Simulation summary

[LDA] YScAlN3 (P3m1): conventional cell volume (6 atoms) = 66.03 Å³
[LDA] AsSeBr (P21/m): conventional cell volume (6 atoms) = 150.2 Å³, volume per atom = 25.03 Å³
[PET-MAD-S 1.6 (machine-learned potential)] V3Re (Fm-3m): conventional cell volume = 218.2 Å³, number of formula units Z = 4, volume per atom = 13.64 Å³
[HSE06] Ca2AsI (R-3m): conventional cell volume (hexagonal axes) = 375.1 Å³, number of atoms in the cell = 12
[r²SCAN] Sr5In3 (P63/mcm): conventional cell volume (Z = 2) = 634.4 Å³
[r²SCAN] Y2SnTe (R-3m): conventional cell volume (hexagonal axes, 12 atoms) = 363.2 Å³
[HSE06+D3] Bi4Te3SeS2 (Cm): conventional cell volume (20 atoms) = 615.0 Å³, volume per atom = 30.75 Å³
[HSE06] Ni5Ag2Sn (I4/mmm): conventional cell volume (16 atoms) = 211.9 Å³
[r2SCAN+rVV10] Rb2Cu2Cl5 (Ima2): conventional cell volume (Z = 4) = 933.5 Å³, volume per atom = 25.93 Å³
[r2SCAN+SOC] Ta3W2Mo (Cmmm): conventional cell volume = 201.2 Å³, number of atoms in the cell = 12
[GGA-PBE] Tl2Hg3Te4 (C2/c): conventional cell volume (Z = 4) = 1278 Å³
[GGA-PBEsol] Zr8Ga4BC3 (R-3m): conventional cell volume (hexagonal axes, Z = 3) = 801.5 Å³
[revPBE+D3] Lu5Sn3 (P6_3/mcm): conventional cell volume = 405.9 Å³, number of formula units Z = 2
[r2SCAN+rVV10] Bi2Hg4TaO2F8 (Pc): conventional cell volume = 572.9 Å³, number of atoms in the cell = 34, volume per atom = 16.85 Å³
[r²SCAN] Be2SiO4 (Pnnm): conventional cell volume = 102.2 Å³, number of atoms in the cell = 14
[r²SCAN] C49 HfGe2: conventional cell volume (12 atoms) = 213.5 Å³
[LDA] D022 NbAl3 (I4/mmm): conventional cell volume = 122.3 Å³, number of formula units Z = 2
[r2SCAN+rVV10] Th4As3Se (Pmmm): conventional cell volume = 213.4 Å³, number of atoms in the cell = 8, volume per atom = 26.67 Å³
[r²SCAN] AlB2-type ZrB2 (P6/mmm): conventional cell volume = 30.84 Å³, number of atoms in the cell = 3
[MACE-MPA-0 (machine-learned potential)] PbHg4SeTe4 (R3m): conventional cell volume (hexagonal axes) = 1138 Å³, number of formula units Z = 3
[GGA-PBE] HfTi2N3 (C2/m): conventional cell volume (Z = 2) = 124.1 Å³, volume per atom = 10.34 Å³
[HSE06] KNa2BN2 (I4/mmm): conventional cell volume (12 atoms) = 183.1 Å³
[GGA-PBEsol] ordered In0.5Al0.5Ge (P4/mmm): conventional cell volume = 79.41 Å³, number of atoms in the cell = 4
[LAK] Ba (Fm-3m): conventional cell volume = 278.1 Å³, number of atoms in the cell = 4
[r²SCAN] AgIn4Bi (C2/m): conventional cell volume = 635.0 Å³, number of formula units Z = 4
[GGA-PBEsol] HfS (I4_1md): conventional cell volume = 133.1 Å³, number of atoms in the cell = 8
[MACE-MPA-0 (machine-learned potential)] Zn5Cu (P4/mmm): conventional cell volume = 85.14 Å³, number of formula units Z = 1
[r²SCAN] LaGaF6 (Fm-3m): conventional cell volume = 601.0 Å³, number of formula units Z = 4
[PBE+D3(BJ)] W3HfS8 (P-6m2): conventional cell volume (12 atoms) = 219.3 Å³
[GGA-PBEsol] BaSrTi2O6 (P4mm): conventional cell volume (10 atoms) = 122.9 Å³, volume per atom = 12.29 Å³
[r²SCAN] Nb2MoZn6 (R-3m): conventional cell volume (hexagonal axes) = 775.4 Å³, number of formula units Z = 6
[PET-OMat-S (machine-learned potential)] InGa3AlP5 (Imm2): conventional cell volume = 438.2 Å³, number of formula units Z = 2